| Crystal | Space group | Theory | Result |
|---|---|---|---|
| orthorhombic Sc₄BN₅ | Pca2₁, orthorhombic | DFT (r2SCAN) | cell volume 827.2 Å³; number of formula units Z 8; volume per atom 10.34 Å³ |
| monoclinic Be₉BO₉N | Cm, monoclinic | DFT (r2SCAN) | unit cell volume (Z = 2) 270.4 Å³; volume per atom 6.760 Å³ |
| C14S4F8 | P21/c | r2SCAN+D4 | volume of the unit cell 710.8 Å³; number of formula units Z 2 |
| TlPbF3 | P4/nmm | r2SCAN+rVV10 | cell volume 174.6 Å³; number of formula units Z 2 |
| hexagonal ordered Hf₂Ga₀.₅Al₀.₅N | P-6m2, hexagonal | DFT (PBEsol) | unit cell volume (8 atoms) 122.2 Å³ |
| trigonal BaGaSnH | P3m1, trigonal | r2SCAN+rVV10 | cell volume V 288.1 Å³; number of formula units Z 3 |
| Heusler NbCo₂Al | - | DFT (PBEsol) | unit cell volume 204.5 Å³; number of atoms in the cell 16 |
| tetragonal Zr₂BiO₂ | I4/mmm, tetragonal | DFT (r2SCAN) | unit cell volume (10 atoms) 162.9 Å³ |
| BaYCuS2Te | Cmcm | PET-OMAD-S (machine-learned potential) | unit-cell volume 632.0 Å³; number of formula units Z 4 |
| RuCu3 | Cmmm | hybrid DFT (HSE06) | conventional cell volume 99.02 Å³; number of atoms in the cell 8; volume per atom 12.38 Å³ |
| tetragonal CsIF | I4/mmm, tetragonal | DFT (r2SCAN) | unit-cell volume 413.2 Å³; number of atoms in the cell 12; volume per atom 34.44 Å³ |
| tetragonal Ba₂Sr₂Cd₄Si₃Ge | I4mm, tetragonal | DFT (PBEsol) | unit cell volume 629.6 Å³; number of formula units Z 2; volume per atom 26.23 Å³ |
| V2O5 | C2/m | r2SCAN+D4 | cell volume 353.1 Å³; number of atoms in the cell 28; volume per atom 12.61 Å³ |
| tetragonal Li₂CN₂ | I4/mmm, tetragonal | PW91 | unit cell volume (Z = 2) 119.1 Å³; volume per atom 11.91 Å³ |
| MoGa7 | Fm-3m | PET-OMat-S (machine-learned potential) | conventional cell volume (Z = 4) 526.0 Å³; volume per atom 16.44 Å³ |
| monoclinic MnSiO₃ | C2/c, monoclinic | hybrid DFT (HSE06) | unit-cell volume (40 atoms) 470.0 Å³; volume per atom 11.75 Å³ |
| cubic Rb₃TeF | Pm-3m, cubic | r2SCAN+rVV10 | unit-cell volume 163.6 Å³; number of atoms in the cell 5; volume per atom 32.72 Å³ |
| delta-ZrH₂ | - | DFT (PBEsol) | cell volume (12 atoms) 108.1 Å³; volume per atom 9.008 Å³ |
| hexagonal MnPtGa | P6₃/mmc, hexagonal | SevenNet-0 (machine-learned potential) | unit cell volume 90.58 Å³; number of formula units Z 2 |
| trigonal Zr₅HgC₄ | P-3m1, trigonal | DFT (r2SCAN) | cell volume 303.6 Å³; number of formula units Z 2 |
| orthorhombic ordered Sc₀.₅In₀.₂₅Al₀.₁₂₅Ga₀.₁₂₅N | Fmm2, orthorhombic | MACE-MPA-0 (machine-learned potential) | cell volume 721.0 Å³; number of atoms in the cell 64 |
| tetragonal Pt₆SiSb | P4/mmm, tetragonal | TM | cell volume V (Z = 1) 123.1 Å³ |
| orthorhombic Pb₃Al₄O₉ | Cmm2, orthorhombic | hybrid DFT (HSE06) | unit cell volume 1377 Å³; number of atoms in the cell 96; volume per atom 14.34 Å³ |
| trigonal Sr₂CdO₃ | P-3m1, trigonal | DFT (PBEsol) | volume of the unit cell (6 atoms) 91.75 Å³; volume per atom 15.29 Å³ |
| cubic Cs₂PdI₆ | Fm-3m, cubic | r2SCAN+rVV10 | conventional cell volume 1439 Å³; number of formula units Z 4 |
| Pd2PtCo3O6 | C2/m | PW91 | unit-cell volume 253.0 Å³; number of formula units Z 2 |
| B2 FeCo | Pm-3m | DFT (r2SCAN) | conventional cell volume 22.86 Å³; number of atoms in the cell 2 |
| monoclinic ordered Mg₀.₅Cd₀.₅HOF | Pm, monoclinic | SevenNet-0 (machine-learned potential) | unit cell volume 84.76 Å³; number of atoms in the cell 8; volume per atom 10.60 Å³ |
| tetragonal La₂Ir₄GaPb₃ | P-4m2, tetragonal | hybrid DFT (HSE06) | unit cell volume (10 atoms) 221.0 Å³ |
| Si7C | P-43m | Tersoff (force field) | volume of the unit cell 135.7 Å³; number of atoms in the cell 8 |
| Ba24W7O42(SO6) | Fm-3m | DFT (r2SCAN) | unit cell volume 5440 Å³; number of formula units Z 4; volume per atom 17.00 Å³ |
| orthorhombic FeNi₂ | Cmmm, orthorhombic | DFT (PBE) | unit cell volume (Z = 4) 134.3 Å³; volume per atom 11.19 Å³ |